First-principles data

We ran r2SCAN meta-GGA on PbCdSe2 (Pmc21) and found that its volume of the conventional unit cell is 264.6 Å³ and its number of atoms in the cell is 8.

We ran MACE-MPA-0 (machine-learned potential) on monoclinic wolframite-type CuWO4 (P2/c) (remark: not the ground state) and found that its unit-cell volume (12 atoms) is 139.5 Å³.

We ran DFT (PBE) on the potassium magnesium hafnium oxide K2MgHfO4 (C2/m) and found that its volume of the conventional unit cell is 224.6 Å³ and its number of formula units Z is 2.

When SiP2 (P-42m) is calculated with r2SCAN meta-GGA, the cell volume (Z = 7) is 385.4 Å³ and the volume per atom is 18.35 Å³.

We ran DFT (PBEsol) on the vanadium molybdenum sulfide V2MoS6 (P42/mnm) and found that its conventional cell volume (Z = 2) is 308.8 Å³.

We ran rev-vdW-DF2 on PbGeO2 (P4mm) and found that its volume of the conventional unit cell (Z = 1) is 66.04 Å³ and its volume per atom is 16.51 Å³.

When Sn7S5SeTe (R3m) is calculated with HSE06 hybrid DFT, the unit cell volume (hexagonal axes, Z = 3) is 1119 Å³.

When the potassium nickel copper fluoride K2NiCu4F2 (P4/nmm) is calculated with r2SCAN meta-GGA, the cell volume (18 atoms) is 274.1 Å³.

When the titanium aluminum nitride TiAl3N4 (I4/mmm) is calculated with r2SCAN meta-GGA, the unit-cell volume is 138.7 Å³ and the number of atoms in the cell is 16.

When the strontium cadmium zinc oxide SrCdZnO3 (Cc) is calculated with DFT (PBEsol), the conventional cell volume (Z = 4) is 373.7 Å³.

We ran r2SCAN meta-GGA on the scandium zirconium carbide ScZr2C3 (Immm) and found that its cell volume (Z = 2) is 155.8 Å³.

When the palladium cobalt silicide PdCo3Si4 (R3) is calculated with MACE-MPA-0 (machine-learned potential), the cell volume (hexagonal axes, 24 atoms) is 276.8 Å³.

We ran r2SCAN meta-GGA on the barium iridium oxide Ba3IrO6 (Fm-3m) and found that its volume of the unit cell (40 atoms) is 682.4 Å³.

We ran r2SCAN meta-GGA on Ag8Cd16AuAl7O32 (C2) and found that its unit-cell volume is 1827 Å³, its number of formula units Z is 2 and its volume per atom is 14.27 Å³.

We ran rev-vdW-DF2 on Y2AuMg (Fm-3m) and found that its volume of the unit cell (Z = 4) is 388.2 Å³ and its volume per atom is 24.26 Å³.

When AgCd2GaO4 (I-42m) is calculated with r2SCAN meta-GGA, the conventional cell volume is 237.1 Å³ and the number of formula units Z is 2.

When AsP7 (P1) is calculated with vdW-DF2, the volume of the unit cell is 186.9 Å³, the number of formula units Z is 1 and the volume per atom is 23.37 Å³.

We ran DFT (PBEsol) on intermetallic Mg3TiAg4 (P4/mmm) and found that its unit cell volume is 139.6 Å³ and its number of formula units Z is 1.

When InGeTe2 (R-3m) is calculated with r2SCAN meta-GGA, the volume of the unit cell (hexagonal axes, 12 atoms) is 340.2 Å³.

We ran r2SCAN meta-GGA on the titanium hafnium molybdenum carbide Ti2HfMoC4 (P2/m) and found that its conventional cell volume is 85.83 Å³, its number of atoms in the cell is 8 and its volume per atom is 10.73 Å³.

We ran r2SCAN meta-GGA on NaOH·H2O (Pna21) and found that its cell volume (Z = 4) is 210.2 Å³.

When intermetallic YIrSn (P-62m) is calculated with r2SCAN meta-GGA, the cell volume V (9 atoms) is 190.0 Å³.

We ran r2SCAN+rVV10 on the zirconium arsenide Zr2As (P4/nmm) and found that its unit-cell volume is 128.5 Å³ and its number of formula units Z is 2.

When the strontium lead fluoride SrPbF6 (R-3) is calculated with SevenNet-l3i5 (machine-learned potential), the conventional cell volume (hexagonal axes) is 482.1 Å³, the number of atoms in the cell is 24 and the volume per atom is 20.09 Å³.

When Rb6Tl3AsP2 (C2) is calculated with r2SCAN meta-GGA, the unit-cell volume (24 atoms) is 929.9 Å³ and the volume per atom is 38.75 Å³.

When stannite-type Cu2CdSnSe4 is calculated with r2SCAN meta-GGA, the unit-cell volume (16 atoms) is 393.4 Å³.

When the silver magnesium indium sulfide AgMgInS3 (Cm) is calculated with DFT (PBEsol), the unit cell volume is 281.1 Å³ and the number of formula units Z is 2.

When intermetallic Li4Ir2GaPb (I-42d) is calculated with DFT (PBE), the volume of the unit cell is 479.7 Å³ and the number of atoms in the cell is 32.

We ran PET-OMat-S (machine-learned potential) on TaNbAsP (Imm2) and found that its cell volume (8 atoms) is 134.9 Å³.

When BiCu2BS4 (Ama2) is calculated with DFT (PBE), the volume of the unit cell (32 atoms) is 574.7 Å³.

When the lithium chromium oxide Li3Cr2O5 (P-1) is calculated with r2SCAN+U, the unit cell volume is 170.4 Å³, the number of formula units Z is 2 and the volume per atom is 8.520 Å³.

We ran DFT-LDA on Li8SiO6 (P63cm) and found that its unit cell volume (Z = 2) is 253.6 Å³.